At the r2SCAN+rVV10 level, CaYCuTeSe₂ (space group #63) shows an electron effective mass along the a axis of 0.34 mₑ, an electron effective mass along [001] of 1.2 mₑ and an electron effective mass along b of 2.0 mₑ. At the DFT-PBEsol level, Ba₂CaO₃ (space group #15) shows a minimum optical phonon frequency ω_min at the Γ point (imaginary modes negative) of 45.21 cm⁻¹, an ε∞ (isotropic average) of 4.070 and a mean long-wavelength refractive index of 2.017. According to DFT-r2SCAN, CsLiTe (space group #62) has a minimum optical phonon frequency ω_min at the Γ point (imaginary modes negative) of 27.62 cm⁻¹, an ε∞ (isotropic average) of 3.716 and a mean long-wavelength refractive index of 1.928. At the r2SCAN with spin–orbit coupling level, n-type conduction in SrZn₂Sb₂ (space group #164) (remark: The undoped crystal's own electrons and holes change the coefficient by 10 μV/K or more up to 10¹⁹ per cm³ at 300 K, up to 10¹⁹ at 600 K and up to 10²⁰ at 900 K, and the second set's often at heavier doping and lower temperature too. Those values hang on the overlap, and on giving electrons and holes the same relaxation time. r2SCAN can close a real gap. HSE06 gives these bands a gap of 0.13 eV) shows a maximum S²σ/τ at 300 K of 6.9 ×10¹⁰ W/(m K² s), a maximum S²σ/τ at 600 K of 25 ×10¹⁰ W/(m K² s) and a maximum S²σ/τ at 900 K of 49 ×10¹⁰ W/(m K² s). According to DFT-r2SCAN, BaGa₂Sb₂O₇ (space group #155) has an energy above the ground-state hull of 9 meV/atom, a cohesive energy of 4.75 eV atom⁻¹, a ρ of 4.84 g/cm³ and a ΔEf with SOC of -2.021 eV atom⁻¹. At the r2SCAN+U level, KMnAlF6 (space group Pnma) shows a computed bandgap of 4.57 eV. At the r2SCAN+rVV10 level, Cs₂CdSe₃ (space group #9) shows a ρ of 4.48 g/cm³, a formation energy with respect to competing phases of 66 meV/atom and a cohesive energy of 2.84 eV atom⁻¹. According to r2SCAN+rVV10, C₂₄H₁₆Cl₄Cu₂FeN₈ (space group #2) has a 3d orbital population per Cu atom (occupied states) of 9.6, an occupied Cu 3d band center relative to the valence band maximum of -1.73 eV, a 3d orbital population per Fe atom (occupied states) of 6.5, an occupied Fe 3d band center relative to the valence band maximum of -1.18 eV, a 2p orbital population per C atom (occupied states) of 2.5 and an occupied C 2p band center relative to the valence band maximum of -5.75 eV. At the r2SCAN with HSE06 band edges level, Cl on O's site in KBePO4 (space group Pna21) (site 4a at 0.25 0.04 0.23, in the growth that favours it most) (remark: further charges may be stable) shows a formation energy at the VBM for charge state +1 of -1.26 eV, a formation energy at the VBM for charge state 0 of 3.29 eV and a formation energy at the VBM for charge state -1 of 7.79 eV. At the DFT-PBEsol level, MgPt₄NiPd₃ (space group #42) shows a compression modulus of 210 GPa. According to DFT-r2SCAN, HfAgZn (space group #129) has a position of the reflectivity dip of 610 nm and a reflectivity at the bottom of the spectral dip of 56 %. According to DFT-PBEsol, Ca₃SSe₂ (space group #164) has a minimum optical phonon frequency ω_min at the Γ point (imaginary modes negative) of 98.81 cm⁻¹, an ε∞ (isotropic average) of 5.654, a mean long-wavelength refractive index of 2.378 and an optical birefringence (extraordinary minus ordinary) of -0.005. At the DFT-r2SCAN level, CaPd₂Ge (space group #62) shows an interband imaginary permittivity ε″ at 3 eV of 10 and an interband imaginary permittivity ε″ at 5 eV of 5.0. According to DFT-r2SCAN, the dilute limit of Rh doping in Fe₂MnAl (space group #107) (remark: it replaces Fe; with a chemical potential of -0.05 eV for the replaced atom) has an enthalpy of solution from the pure element of -1.04 eV. According to r2SCAN+rVV10, CsK₂Sc₉Te₁₂ (space group #162) has a ΔEf of -1.41 eV atom⁻¹. According to r2SCAN+rVV10, Sc₂H₂BrCl₃ (space group #156) has a conduction-band density-of-states effective mass of 9.2 mₑ, an effective conduction band density of states (300 K) of 7e+20 per cm³, an energy separation between the two lowest conduction bands of 0.00 eV, a hole mass of 1.7 mₑ, a DOS effective mass m*_DOS (holes) of 2.9 mₑ and an effective DOS Nv (T = 300 K) of 1.2e+20 per cm³.